crystal, space group, functional, result
orthorhombic IrCoCrV, Pmmm, r2SCAN meta-GGA, PDOS(EF) of vanadium 3d orbitals per eV per atom of V 1.06; PDOS(EF) of chromium 3d orbitals per eV per atom of Cr 0.64; PDOS(EF) of cobalt 3d orbitals per eV per atom of Co 0.41; PDOS(EF) of iridium 5d orbitals per eV per atom of Ir 0.39
tetragonal CaSr2SiO, P4/mmm, r2SCAN meta-GGA, PDOS(EF) of strontium 4d orbitals per eV per atom of Sr 0.009; PDOS(EF) of calcium 3d orbitals per eV per atom of Ca 0.010; PDOS(EF) of silicon 3p orbitals per eV per atom of Si 0.014; PDOS(EF) of oxygen 2p orbitals per eV per atom of O 0.00
hexagonal Zn3CuZr2, P63/mmc, r2SCAN meta-GGA, PDOS(EF) of zirconium 4d orbitals per eV per atom of Zr 0.81; PDOS(EF) of copper 3d orbitals per eV per atom of Cu 0.13; PDOS(EF) of zinc 3d orbitals per eV per atom of Zn 0.013
tetragonal Pd3HfMg2, P4/mmm, r2SCAN meta-GGA, PDOS(EF) of hafnium 5d orbitals per eV per atom of Hf 0.83; PDOS(EF) of palladium 4d orbitals per eV per atom of Pd 0.21
monoclinic RhPt5Se12, C2/m, r2SCAN+rVV10, PDOS(EF) of platinum 5d orbitals per eV per atom of Pt 0.080; PDOS(EF) of rhodium 4d orbitals per eV per atom of Rh 0.26; PDOS(EF) of selenium 4p orbitals per eV per atom of Se 0.24
tetragonal Al2Mg2Ba, I4/mmm, r2SCAN meta-GGA, PDOS(EF) of barium 5d orbitals per eV per atom of Ba 0.56; PDOS(EF) of aluminum 3p orbitals per eV per atom of Al 0.70
Ho5In3, P63/mcm, r2SCAN meta-GGA, PDOS(EF) of holmium 5d orbitals per eV per atom of Ho 1.19; PDOS(EF) of indium 5s orbitals per eV per atom of In 0.026; PDOS(EF) of indium 5p orbitals per eV per atom of In 0.94
hexagonal Co12Yb2P7, P-6, r2SCAN meta-GGA, PDOS(EF) of ytterbium 5d orbitals per eV per atom of Yb 0.19; PDOS(EF) of ytterbium 4f orbitals per eV per atom of Yb 2.29; PDOS(EF) of cobalt 3d orbitals per eV per atom of Co 0.30; PDOS(EF) of phosphorus 3p orbitals per eV per atom of P 0.10